Calculated properties

KCuMgSe2 (P2/c)
functional: r2SCAN+rVV10
shortest Cu–Se distance: 2.25 angstrom
shortest Mg–Se distance: 2.59 angstrom
shortest K–Se distance: 3.39 angstrom

IrSn2 contact to AlN(0001)
functional: r2SCAN meta-GGA
interface energy E_int: 2.21 J/m^2

4H-SiC channel with an Y0.9Al0.1O1.29N0.14 dielectric
functional: r2SCAN with hybrid band edges
remark: a learned potential made the glass
valence band offset (barrier for holes): 1.364 eV

CaLa2S4 (I-42d)
functional: r2SCAN meta-GGA
average Bader charge of Ca: 1.53 e
average Bader charge of La: 1.91 e
average Bader charge of S: -1.34 e

MoIr7 (P-6m2)
functional: GGA-PBEsol
C33: 688.3 GPa
C44: 121.5 GPa
Poisson's ratio (Voigt–Reuss–Hill average): 0.304
longitudinal sound speed in the polycrystalline material: 5.350 km s⁻¹
transverse sound velocity v_t of the polycrystalline aggregate: 2.841 km s⁻¹
θ_D from the mean sound velocity: 390.6 K

ScZrPtGa (Amm2)
functional: r2SCAN meta-GGA
Sc 3d PDOS at E_F (states/eV/Sc atom): 0.69
Zr 4d PDOS at E_F (states/eV/Zr atom): 1.03
Pt 5d PDOS at E_F (states/eV/Pt atom): 0.18
Ga 4s PDOS at E_F (states/eV/Ga atom): 0.010
Ga 4p PDOS at E_F (states/eV/Ga atom): 0.42

K3NbTe4 (I-43m)
functional: r2SCAN+rVV10
E_f: -0.94 eV atom⁻¹

KSc3In2Se6 (Cmcm)
functional: r2SCAN meta-GGA
calculated energy band gap: 0.82 eV

GaSb/In0.5625Al0.4375As0.5Sb0.5 heterojunction, pseudomorphic on GaSb(001)
functional: HSE06 with spin–orbit coupling
E_c(second layer) - E_c(first layer): -0.123 eV
E_v(first layer) - E_v(second layer): 0.446 eV
calculated band gap E_g of the first layer: 0.589 eV
calculated band gap E_g of the second layer: 0.912 eV

K2Li4AsSb (Pmm2), germanium atom occupying an antimony lattice site, 1 in 4
functional: DD-PBE0
remark: doubtful
calculated largest spacing between adjacent energy levels near the Fermi level: 0.819 eV

Ca2Au3In4Ge2 (Cmmm)
functional: r2SCAN meta-GGA
unscreened intraband plasma energy: 5.19 eV
minimum unscreened plasma energy over polarizations: 3.85 eV
ħω of the lowest plasmon: 11.11 eV
plasmonic quality factor −ε_1/ε_2 at 633 nm: 0.19
opaque-surface solar absorptance α_sol: 36 %
visible transmittance T_vis at a film thickness of 10 nm: 23 %

EuU4N5 (R-3m)
functional: r2SCAN meta-GGA
DOS at the Fermi level (SOC included): 0.86 per eV per atom

Y3ScO (Pm-3m)
functional: r2SCAN meta-GGA
ε_2^inter(3 eV): 8.1
ε_2^inter(5 eV): 3.6

Ba3Cu2Zn2Sb4 (P-3m1)
functional: r2SCAN+rVV10
DOS at the Fermi level (SOC included): 0.02 per eV per atom

LaPd2SnSb (P4/nmm)
functional: r2SCAN meta-GGA
number of electrons in occupied 5p states per Sb atom: 3.3
normalized first moment of the occupied Sb 5p projected density of states about E_F: -3.64 eV

CaAl2SiO6 (Cc), vacancy on the calcium sublattice
functional: DD-RSH-CAM
(+/2+) defect level above the top of the valence band: 2.03 eV
(+/2+) defect level below the bottom of the conduction band: 6.68 eV
(-/+) defect level above the top of the valence band: 2.17 eV
(-/+) defect level below the bottom of the conduction band: 6.54 eV
(2-/-) defect level above the top of the valence band: 3.55 eV
(2-/-) defect level below the bottom of the conduction band: 5.17 eV

Sc6Ge2P3Se (C2/m)
functional: r2SCAN meta-GGA
number of electrons in occupied 3p states per P atom: 4.1
normalized first moment of the occupied P 3p projected density of states about E_F: -2.76 eV
number of electrons in occupied 4p states per Se atom: 4.7
normalized first moment of the occupied Se 4p projected density of states about E_F: -4.13 eV

ZnGaAl (F-43m)
functional: SevenNet-0 (machine-learned potential)
min. optical phonon freq. at Γ (imag. as negative): 128.5 1/cm

ZrIn2Ga (I4/mmm)
functional: r2SCAN meta-GGA
average volume per atom: 20.6 Å³ per atom

BaSb2S4 (Cmcm)
functional: HSE06 hybrid DFT
calculated minimum direct band gap: 0.64 eV
calculated energy gap including spin-orbit interaction: 0.52 eV
calculated E_g^dir (with SOC): 0.52 eV

ordered Ge0.125Si0.875 (P-43m), indium atom occupying a germanium lattice site, in the growth that favours it most
functional: r2SCAN with HSE06 band edges
E_f(q = 0, E_F = E_VBM): 1.77 eV
E_f(q = -1, E_F = E_VBM): 1.82 eV

GaAlN2 (P4/mmm), -2% biaxial strain in the (100) plane
functional: r2SCAN meta-GGA
calculated direct band gap: 2.876 eV

Pt5Zn2Si (Pbam)
functional: r2SCAN meta-GGA
remark: metallic, and in good metals electrons carry most of the heat
ratio of bulk to shear moduli (K/G): 3.08
v_l: 4.36 km s⁻¹
v_t: 2.08 km s⁻¹
mean acoustic wave velocity: 2.34 km s⁻¹
T_Debye: 286 K
minimum lattice thermal conductivity: 0.80 W/(m·K)

Sr2AuCuAs2 (P-6m2)
functional: WC
E_f: -0.86 eV atom⁻¹